DFT results

Au₇K₄Ge₂ (space group R3̄m, no. 166), aluminum on the germanium site, site fraction 1/4; PET-OMat-S (machine-learned potential); substitution energy: -0.1 eV
BeGeN₂ (space group I4̄2d, no. 122), temperature: 300; r2SCAN+U; lattice thermal conductivity in its best direction at 300 K by the Boltzmann equation in r2SCAN+U: 88.21 W/(m K); mean lattice thermal conductivity with one isotope of each element at 300 K by the Boltzmann equation in r2SCAN+U: 95.30 W/(m K); share of the heat-carrying phonons' scattering that is by four-phonon collisions at 300 K by the Boltzmann equation in r2SCAN+U: 1.0 %; free path beyond which half of the heat is carried at 300 K by the Boltzmann equation in r2SCAN+U: 257.1 nm; lattice thermal conductivity along a at 300 K by the Boltzmann equation in r2SCAN+U: 74.20 W/(m K); lattice thermal conductivity along b at 300 K by the Boltzmann equation in r2SCAN+U: 74.20 W/(m K)
Pd₆Mg₅Si (space group Cmmm, no. 65); r2SCAN; elastic constant (C44): 63.3 GPa; elastic constant (C55): 55.8 GPa; elastic constant (C66): 12.2 GPa
AlMgYSe₄ (space group Imma, no. 74), vanadium on the magnesium site, under the most favorable growth conditions for the defect; r2SCAN+rVV10 with HSE06 band edges (remark: further charges may be stable); formation energy with Fermi level in mid gap: -0.10 eV
chalcopyrite GaCuSe₂; RPBE; isotropic shear modulus: 27.4 GPa; isotropic Young's modulus: 70.0 GPa; isotropic Poisson's ratio: 0.278; elastic constant C11: 75.8 GPa; elastic constant C12: 40.7 GPa; elastic constant C13: 41.0 GPa
In₂AuAgO₄ (space group P6̄m2, no. 187); r2SCAN; states at the Fermi level: 0.024 per eV per atom
Sc₃Si₅/Ge (110) interface; r2SCAN with HSE06 band edges; electron barrier: 0.26 eV; hole barrier: 0.39 eV
TaMo5 (space group Cmmm); r2SCAN; nearest neighbours (Mo–Mo): 2.71 Å; nearest neighbours (Ta–Mo): 2.75 Å
HfSe3 (space group P21/m), +1.5% uniaxial strain along [010]; r2SCAN+D3(BJ); energy relative to the unstrained cell: 2.131 meV/atom; uniaxial stress, positive in tension: 1.963 GPa
SnAuTm (space group F4̄3m, no. 216), positive charge carriers (holes); HSE06; Seebeck coefficient at 900 K (doping 1e+18 per cm³): 6 μV/K; Seebeck coefficient at 900 K (doping 1e+19 per cm³): 31 μV/K; Seebeck coefficient at 900 K (doping 1e+20 per cm³): 161 μV/K; Seebeck coefficient at 900 K (doping 1e+21 per cm³): 78 μV/K
CoTlF₅ (space group C2/c, no. 15); r2SCAN+U shifted to the HSE06 gap; refractive index at long wavelengths: 1.66; electronic permittivity: 2.77; refractive index at 589 nm: 1.73; birefringence at long wavelengths: 0.130; birefringence at 589 nm: 0.195; onset of direct absorption at 1 per μm: 2.69 eV
SnNaBr₃ (space group Cmc2₁, no. 36); r2SCAN+rVV10; volume: 32 Å³/atom